{"compound": "La2Ga2Sn3", "space_group": "C2/m, No. 12", "method": "r²SCAN, quasi-harmonic to first order, at constant pressure, with the electrons' part, if any", "r2SCAN isobaric heat capacity at room temperature [J/(mol K)]": 176.4}
{"compound": "NbCo3Al2", "space_group": "P4/mmm, No. 123", "method": "PBEsol+DMFT", "electronic heat capacity coefficient [mJ/(mol K²)]": 9.114}
{"compound": "Mg4RuIrSi2", "space_group": "P-6m2", "method": "r2SCAN", "distance to the convex hull [meV/atom]": 24, "cohesive energy (E_coh) [eV atom⁻¹]": 4.19, "Fermi-level density of states [per eV per atom]": 0.43, "band-structure Sommerfeld coefficient γ_band [mJ/(mol K²)]": 8.08, "crystallographic density Dx [g/cc]": 5.53, "formation energy with SOC [eV atom⁻¹]": -0.486}
{"compound": "ordered Mg1.5Zn4.5Au", "space_group": "Immm, No. 71", "method": "r2SCAN", "distance to the convex hull [meV/atom]": 90, "cohesive energy (E_coh) [eV atom⁻¹]": 1.93, "Fermi-level density of states [per eV per atom]": 0.27, "band-structure Sommerfeld coefficient γ_band [mJ/(mol K²)]": 4.48, "crystallographic density Dx [g/cc]": 7.50, "formation energy with SOC [eV atom⁻¹]": -0.137}
{"compound": "ScZr2Pd9", "space_group": "P4/mmm, No. 123", "method": "r2SCAN", "distance to the convex hull [meV/atom]": 0.0, "cohesive energy (E_coh) [eV atom⁻¹]": 5.23, "Fermi-level density of states [per eV per atom]": 0.11, "band-structure Sommerfeld coefficient γ_band [mJ/(mol K²)]": 3.2, "crystallographic density Dx [g/cc]": 10.34}
{"compound": "La2Fe2Ga2C", "space_group": "C2/m, No. 12", "method": "r2SCAN", "distance to the convex hull [meV/atom]": 81, "cohesive energy (E_coh) [eV atom⁻¹]": 4.72, "Fermi-level density of states [per eV per atom]": 0.25, "band-structure Sommerfeld coefficient γ_band [mJ/(mol K²)]": 4.06, "crystallographic density Dx [g/cc]": 6.65}
{"compound": "CaYPdGa", "space_group": "F-43m, No. 216", "method": "r2SCAN", "distance to the convex hull [meV/atom]": 111, "cohesive energy (E_coh) [eV atom⁻¹]": 3.93, "Fermi-level density of states [per eV per atom]": 0.58, "band-structure Sommerfeld coefficient γ_band [mJ/(mol K²)]": 5.44, "crystallographic density Dx [g/cc]": 5.67}
{"compound": "La5Rh15B4", "space_group": "P4/mmm, No. 123", "method": "r2SCAN", "distance to the convex hull [meV/atom]": 33, "cohesive energy (E_coh) [eV atom⁻¹]": 5.92, "Fermi-level density of states [per eV per atom]": 0.76, "band-structure Sommerfeld coefficient γ_band [mJ/(mol K²)]": 43.2, "crystallographic density Dx [g/cc]": 10.02}
{"compound": "Mg8Pd2Ag", "space_group": "Cm, No. 8", "method": "r2SCAN", "distance to the convex hull [meV/atom]": 34, "cohesive energy (E_coh) [eV atom⁻¹]": 2.57, "Fermi-level density of states [per eV per atom]": 0.33, "band-structure Sommerfeld coefficient γ_band [mJ/(mol K²)]": 8.7, "crystallographic density Dx [g/cc]": 4.07}
{"compound": "Zr4AlN2", "space_group": "Cmcm", "method": "r2SCAN", "distance to the convex hull [meV/atom]": 53, "cohesive energy (E_coh) [eV atom⁻¹]": 6.42, "Fermi-level density of states [per eV per atom]": 0.37, "band-structure Sommerfeld coefficient γ_band [mJ/(mol K²)]": 6.16, "crystallographic density Dx [g/cc]": 6.29}
{"compound": "Li6Ni3In5GaO15", "space_group": "C2/c, No. 15", "method": "a learned potential, quasi-harmonic to first order, at constant pressure, without any electrons' part, on a structure that the potential relaxed and DFT didn't", "MLIP-predicted specific heat at constant pressure at room temperature [J/(mol K)]": 609}
{"compound": "MgZn2P2", "space_group": "P-3m1, No. 164", "method": "r2SCAN", "heat capacity Cv at 50 K [J/(mol K)]": 30.5, "heat capacity Cv at 100 K [J/(mol K)]": 70.0, "heat capacity Cv at 200 K [J/(mol K)]": 104.5, "heat capacity Cv at 298 K [J/(mol K)]": 114.5, "heat capacity Cv at 600 K [J/(mol K)]": 122.0, "heat capacity Cv at 1000 K [J/(mol K)]": 124.0}
{"compound": "YSe", "space_group": "P63/mmc, No. 194", "method": "r2SCAN", "distance to the convex hull [meV/atom]": 0.0, "cohesive energy (E_coh) [eV atom⁻¹]": 5.33, "Fermi-level density of states [per eV per atom]": 0.29, "band-structure Sommerfeld coefficient γ_band [mJ/(mol K²)]": 1.38, "crystallographic density Dx [g/cc]": 5.78}
{"compound": "MoCo2", "space_group": "Immm, No. 71", "system": "(001) in-plane biaxial strain of +2%", "method": "PBEsol+DMFT", "electronic heat capacity coefficient [mJ/(mol K²)]": 23.148}
{"compound": "Sn0.58In0.42O1.79 glass", "method": "r²SCAN+rVV10", "remark": "a learned potential made the glass", "vibrational entropy S_vib at room temperature [k_B per atom]": 2.50, "zero-point energy [meV/atom]": 65.4}
{"compound": "Sc5Pd4Si6", "space_group": "Immm, No. 71", "method": "r2SCAN", "lattice vibrational entropy at 50 K [J/(mol K)]": 22, "lattice vibrational entropy at 100 K [J/(mol K)]": 104, "lattice vibrational entropy at 200 K [J/(mol K)]": 272, "lattice vibrational entropy at 298 K [J/(mol K)]": 398, "lattice vibrational entropy at 600 K [J/(mol K)]": 644, "lattice vibrational entropy at 1000 K [J/(mol K)]": 831}
{"compound": "non-crystalline Ti0.5Cu0.29B0.21", "method": "r2SCAN", "remark": "a learned potential made the glass", "DOS(EF) [per eV per atom]": 0.79, "bare electronic specific heat coefficient [×10⁻⁴ k_B/K per atom]": 2.3}
{"compound": "Pt4Ag", "space_group": "I4/mmm, No. 139", "method": "r2SCAN", "distance to the convex hull [meV/atom]": 39, "cohesive energy (E_coh) [eV atom⁻¹]": 5.11, "Fermi-level density of states [per eV per atom]": 1.13, "band-structure Sommerfeld coefficient γ_band [mJ/(mol K²)]": 13.25, "crystallographic density Dx [g/cc]": 18.85, "formation energy with SOC [eV atom⁻¹]": 0.009}
{"compound": "YCo3Ni2", "space_group": "P6/mmm, No. 191", "method": "PBEsol+DMFT at 600 K with a fixed double counting", "DMFT magnetic-ion character of the band-edge states (lesser of the two edge values, 0 if there is no gap or a broad band defines it) [%]": 0.00, "electronic heat capacity coefficient by DMFT [mJ/(mol K²)]": 79.2}
{"compound": "ordered Nb3Te0.5Se0.5", "space_group": "Pm-3, No. 200", "method": "PBEsol+DMFT", "electronic heat capacity coefficient [mJ/(mol K²)]": 6.472}
{"compound": "TaRh2Au", "space_group": "Pmmn", "method": "r2SCAN", "distance to the convex hull [meV/atom]": 36, "cohesive energy (E_coh) [eV atom⁻¹]": 6.00, "Fermi-level density of states [per eV per atom]": 0.54, "band-structure Sommerfeld coefficient γ_band [mJ/(mol K²)]": 5.12, "crystallographic density Dx [g/cc]": 15.83, "formation energy with SOC [eV atom⁻¹]": -0.459}
{"compound": "Co2Ni2Cu3", "space_group": "Imm2, No. 44", "system": "-1.5% [001] uniaxial strain, lateral dimensions fixed", "method": "PBEsol+DMFT", "electronic heat capacity coefficient [mJ/(mol K²)]": 117.32}
{"compound": "Ta3Mo2", "space_group": "I4/mmm, No. 139", "method": "r2SCAN", "distance to the convex hull [meV/atom]": 1, "cohesive energy (E_coh) [eV atom⁻¹]": 7.20, "Fermi-level density of states [per eV per atom]": 0.87, "band-structure Sommerfeld coefficient γ_band [mJ/(mol K²)]": 10.25, "crystallographic density Dx [g/cc]": 14.44, "formation energy with SOC [eV atom⁻¹]": -0.183}
{"compound": "Ta4Mo3Fe", "space_group": "Pmmm, No. 47", "method": "r2SCAN", "distance to the convex hull [meV/atom]": 29, "cohesive energy (E_coh) [eV atom⁻¹]": 6.82, "Fermi-level density of states [per eV per atom]": 0.53, "band-structure Sommerfeld coefficient γ_band [mJ/(mol K²)]": 10.00, "crystallographic density Dx [g/cc]": 13.75, "formation energy with SOC [eV atom⁻¹]": -0.151}
{"compound": "VFeMo6B8", "space_group": "Cm, No. 8", "method": "PBEsol+DMFT", "electronic heat capacity coefficient [mJ/(mol K²)]": 36.35}
{"compound": "Li3Ba2CdBi4", "space_group": "P-4m2, No. 115", "method": "r²SCAN+rVV10", "distance to the convex hull [meV/atom]": 0.0, "cohesive energy (E_coh) [eV atom⁻¹]": 2.90, "Fermi-level density of states [per eV per atom]": 0.08, "band-structure Sommerfeld coefficient γ_band [mJ/(mol K²)]": 1.9, "crystallographic density Dx [g/cc]": 7.25, "formation energy with SOC [eV atom⁻¹]": -0.802}
{"compound": "ZnPtIrO6", "space_group": "P-31c", "method": "r2SCAN", "heat capacity Cv at 50 K [J/(mol K)]": 27.9, "heat capacity Cv at 100 K [J/(mol K)]": 67.5, "heat capacity Cv at 200 K [J/(mol K)]": 128.7, "heat capacity Cv at 298 K [J/(mol K)]": 166.5, "heat capacity Cv at 600 K [J/(mol K)]": 206.1, "heat capacity Cv at 1000 K [J/(mol K)]": 217.8}
{"compound": "wurtzite-derived ZnTiN2", "method": "r2SCAN", "heat capacity Cv at 50 K [J/(mol K)]": 10.0, "heat capacity Cv at 100 K [J/(mol K)]": 28.8, "heat capacity Cv at 200 K [J/(mol K)]": 56.4, "heat capacity Cv at 298 K [J/(mol K)]": 73.2, "heat capacity Cv at 600 K [J/(mol K)]": 91.2, "heat capacity Cv at 1000 K [J/(mol K)]": 96.4}
{"compound": "TiNbAl", "space_group": "P63/mmc, No. 194", "method": "r2SCAN", "distance to the convex hull [meV/atom]": 0.0, "cohesive energy (E_coh) [eV atom⁻¹]": 5.28, "Fermi-level density of states [per eV per atom]": 0.38, "band-structure Sommerfeld coefficient γ_band [mJ/(mol K²)]": 2.73, "crystallographic density Dx [g/cc]": 5.56}
{"compound": "PdAgCuS4", "space_group": "Imma", "system": "at 1.5 GPa", "method": "PBEsol+DMFT", "electronic heat capacity coefficient [mJ/(mol K²)]": 5.845}
{"compound": "Rh4PtZn5", "space_group": "P4/mmm", "method": "r2SCAN", "distance to the convex hull [meV/atom]": 12, "cohesive energy (E_coh) [eV atom⁻¹]": 3.97, "Fermi-level density of states [per eV per atom]": 0.37, "band-structure Sommerfeld coefficient γ_band [mJ/(mol K²)]": 8.7, "crystallographic density Dx [g/cc]": 11.54, "formation energy with SOC [eV atom⁻¹]": -0.477}
{"compound": "Ir2TaGa", "space_group": "I4/mmm, No. 139", "method": "r2SCAN", "distance to the convex hull [meV/atom]": 0.0, "cohesive energy (E_coh) [eV atom⁻¹]": 6.92, "Fermi-level density of states [per eV per atom]": 0.15, "band-structure Sommerfeld coefficient γ_band [mJ/(mol K²)]": 1.44, "crystallographic density Dx [g/cc]": 17.6, "formation energy with SOC [eV atom⁻¹]": -0.650}